Computed values

LiPr4Ge4 (Pnma) by r²SCAN => distance to the convex hull 0.0 meV per atom, density of states at the Fermi energy 0.42 per eV per atom, band-structure Sommerfeld coefficient γ_band 8.82 mJ/(mol K²), density 6.16 g/cm³
TaAgAl2 (P4/mmm) by r²SCAN => distance to the convex hull 107 meV per atom, atomization energy per atom 4.66 eV per atom, density of states at the Fermi energy 0.25 per eV per atom, band-structure Sommerfeld coefficient γ_band 2.36 mJ/(mol K²), density 8.69 g/cm³, formation energy with SOC -0.163 eV per atom
LiAc2PdO6 (P21/c) by r²SCAN => distance to the convex hull 0.0 meV per atom, atomization energy per atom 5.36 eV per atom, density of states at the Fermi energy 0.64 per eV per atom, band-structure Sommerfeld coefficient γ_band 15.0 mJ/(mol K²), density 8.76 g/cm³, formation energy with SOC -2.383 eV per atom
ScTiCo2 (P4/mmm) by r²SCAN => distance to the convex hull 0.0 meV per atom, atomization energy per atom 4.92 eV per atom, density of states at the Fermi energy 0.37 per eV per atom, band-structure Sommerfeld coefficient γ_band 3.44 mJ/(mol K²), density 6.08 g/cm³
Hf4InAlC2 (P-6m2) by r²SCAN => distance to the convex hull 26 meV per atom, atomization energy per atom 6.63 eV per atom, density of states at the Fermi energy 0.25 per eV per atom, band-structure Sommerfeld coefficient γ_band 4.64 mJ/(mol K²), density 10.7 g/cm³, formation energy with SOC -0.797 eV per atom
Sr12Pd5In (Immm) by r²SCAN => distance to the convex hull 57 meV per atom, atomization energy per atom 2.88 eV per atom, density of states at the Fermi energy 0.74 per eV per atom, band-structure Sommerfeld coefficient γ_band 31.1 mJ/(mol K²), density 4.48 g/cm³
Ca2IrAl3 (P63/mmc) by r²SCAN => distance to the convex hull 0.0 meV per atom, atomization energy per atom 4.33 eV per atom, density of states at the Fermi energy 0.46 per eV per atom, band-structure Sommerfeld coefficient γ_band 6.54 mJ/(mol K²), density 5.01 g/cm³, formation energy with SOC -0.646 eV per atom
Ta2Mo3 (P4/mmm) by r²SCAN => distance to the convex hull 21 meV per atom, atomization energy per atom 6.74 eV per atom, density of states at the Fermi energy 0.47 per eV per atom, band-structure Sommerfeld coefficient γ_band 5.55 mJ/(mol K²), density 13.13 g/cm³, formation energy with SOC -0.184 eV per atom
Mg2Ag3Au2 (C2/m) by r²SCAN => distance to the convex hull 58 meV per atom, atomization energy per atom 2.99 eV per atom, density of states at the Fermi energy 0.25 per eV per atom, band-structure Sommerfeld coefficient γ_band 4.06 mJ/(mol K²), density 10.43 g/cm³, formation energy with SOC -0.294 eV per atom
ordered YSb0.5As0.5 (R-3m) by r²SCAN+rVV10 => distance to the convex hull 21 meV per atom, atomization energy per atom 5.23 eV per atom, density of states at the Fermi energy 0.11 per eV per atom, band-structure Sommerfeld coefficient γ_band 0.52 mJ/(mol K²), density 5.78 g/cm³, formation energy with SOC -1.599 eV per atom
Sr2ZnGa (P21/m) by r²SCAN => distance to the convex hull 19 meV per atom, atomization energy per atom 2.31 eV per atom, density of states at the Fermi energy 0.59 per eV per atom, band-structure Sommerfeld coefficient γ_band 5.52 mJ/(mol K²), density 4.15 g/cm³
Ti3Ta3Ir2 (R32) by r²SCAN => distance to the convex hull 0.0 meV per atom, atomization energy per atom 7.12 eV per atom, density of states at the Fermi energy 0.61 per eV per atom, band-structure Sommerfeld coefficient γ_band 11.44 mJ/(mol K²), density 13.73 g/cm³, formation energy with SOC -0.614 eV per atom